Calculated properties

PBE gives trigonal Cd<sub>2</sub>ZnSeTe<sub>2</sub> (P3m1, #156) a volume of the conventional unit cell of 193.0 Å³ and a number of atoms in the cell of 6.
HSE06 gives tetragonal MgIn<sub>2</sub>GeN<sub>4</sub> (I-42m, #121) a volume of the conventional unit cell (Z = 2) of 216.2 Å³.
PBEsol gives rhombohedral Sr<sub>2</sub>N (strontium subnitride) (R-3m, #166) a volume of the conventional unit cell (hexagonal axes, 9 atoms) of 257.1 Å³.
PBE gives trigonal AlGaN<sub>2</sub> (P3m1, #156) a volume of the conventional unit cell of 45.74 Å³ and a number of atoms in the cell of 4.
rev-vdW-DF2 predicts that tetragonal InAlSn<sub>2</sub> (P4/mmm, #123) has a volume of the conventional unit cell of 100.3 Å³, a number of formula units Z of 1 and a volume per atom of 25.07 Å³.
r2SCAN+rVV10 predicts that tetragonal SrIn<sub>2</sub>Se<sub>4</sub> (I422, #97) has a volume of the conventional unit cell (Z = 2) of 404.5 Å³ and a volume per atom of 28.89 Å³.
PBE predicts that trigonal PdPtSbBi (P3m1, #156) has a volume of the conventional unit cell of 89.57 Å³ and a number of atoms in the cell of 4.
PBEsol predicts that rhombohedral Pb<sub>7</sub>S<sub>5</sub>SeTe (R3m, #160) has a volume of the conventional unit cell (hexagonal axes, Z = 3) of 1137 Å³ and a volume per atom of 27.07 Å³.
PBE predicts that AuB3As3 (Pm) has a volume of the conventional unit cell of 130.6 Å³ and a number of formula units Z of 1.
r²SCAN predicts that orthorhombic Sc<sub>3</sub>PtZn (Cmcm, #63) has a volume of the conventional unit cell (20 atoms) of 386.2 Å³ and a volume per atom of 19.31 Å³.
PBEsol gives orthorhombic PtCu<sub>2</sub>Al<sub>4</sub> (Cmmm, #65) a volume of the conventional unit cell of 202.8 Å³ and a number of atoms in the cell of 14.
PET-OMAD-S+D3(BJ) (machine-learned potential) predicts that monoclinic Ga<sub>5</sub>AlP<sub>6</sub> (Cm, #8) has a volume of the conventional unit cell of 470.8 Å³ and a number of atoms in the cell of 24.
HSE06 predicts that hexagonal In<sub>2</sub>S<sub>3</sub> (indium sulphide) (P6<sub>1</sub>, #169) has a volume of the conventional unit cell of 809.7 Å³ and a number of atoms in the cell of 30.
r2SCAN+rVV10 gives monoclinic (H<sub>3</sub>O)I·2H<sub>2</sub>O (Cc, #9) a volume of the conventional unit cell (Z = 4) of 468.2 Å³ and a volume per atom of 10.64 Å³.
LDA predicts that monoclinic AuAlS<sub>2</sub> (C2/m, #12) has a volume of the conventional unit cell (Z = 2) of 148.9 Å³.
PBE+U predicts that coulsonite (FeV<sub>2</sub>O<sub>4</sub>) has a volume of the conventional unit cell (Z = 8) of 627.2 Å³.
PBEsol gives monoclinic RuPt<sub>4</sub>NiSi<sub>4</sub> (Pm, #6) a volume of the conventional unit cell of 140.9 Å³, a number of formula units Z of 1 and a volume per atom of 14.09 Å³.
PBEsol predicts that tetragonal LaIrP (I4<sub>1</sub>md, #109) has a volume of the conventional unit cell of 240.8 Å³ and a number of atoms in the cell of 12.
PBE+D3(BJ) predicts that monoclinic SnGeBi<sub>4</sub>Te<sub>8</sub> (Cm, #8) has a volume of the conventional unit cell of 904.9 Å³, a number of formula units Z of 2 and a volume per atom of 32.32 Å³.
PET-OMAD-S (machine-learned potential) gives tetragonal WAl (P4/nmm, #129) a volume of the conventional unit cell (Z = 2) of 60.72 Å³.
r²SCAN gives orthorhombic YPd<sub>2</sub>Cu<sub>6</sub>Au<sub>4</sub> (Immm, #71) a volume of the conventional unit cell (26 atoms) of 391.8 Å³.
PET-OMAD-S (machine-learned potential) gives Zn2CdS2Se (Cmc21) a volume of the conventional unit cell (Z = 4) of 524.9 Å³.
MACE-MPA-0 (machine-learned potential) predicts that tetragonal Zr<sub>2</sub>CN (P4/mmm, #123) has a volume of the conventional unit cell (Z = 1) of 50.31 Å³.
PET-MAD-S 1.6 (machine-learned potential) gives cubic Mg<sub>2</sub>HfO<sub>4</sub> (Fd-3m, #227) a volume of the conventional unit cell (56 atoms) of 634.4 Å³.
MACE-MPA-0+D3(BJ) (machine-learned potential) predicts that rhombohedral Ge<sub>3</sub>Si<sub>3</sub>N<sub>8</sub> (R3, #146) has a volume of the conventional unit cell (hexagonal axes) of 442.4 Å³ and a number of formula units Z of 3.
r²SCAN predicts that BaPbLa2Ni2Ru2O12 (R3) has a volume of the conventional unit cell (hexagonal axes) of 740.4 Å³, a number of atoms in the cell of 60 and a volume per atom of 12.34 Å³.
r²SCAN gives tetragonal YHfAl (P4/nmm, #129) a volume of the conventional unit cell (6 atoms) of 147.5 Å³.
PBEsol predicts that rhombohedral Al<sub>8</sub>C<sub>4</sub>S<sub>3</sub>O (R3m, #160) has a volume of the conventional unit cell (hexagonal axes, 48 atoms) of 710.9 Å³ and a volume per atom of 14.81 Å³.
HSE06 predicts that monoclinic FrBr<sub>2</sub> (C2/m, #12) has a volume of the conventional unit cell (12 atoms) of 606.1 Å³.
PET-OMat-S (machine-learned potential) predicts that FeNbO4 (F222) has a volume of the conventional unit cell of 310.6 Å³ and a number of formula units Z of 4.
SOGGA predicts that hexagonal YCu<sub>2</sub>Zn<sub>3</sub> (P6/mmm, #191) has a volume of the conventional unit cell of 91.46 Å³ and a number of atoms in the cell of 6.
r²SCAN predicts that Y2AgGa3 (Fmmm) has a volume of the conventional unit cell of 1001 Å³ and a number of atoms in the cell of 48.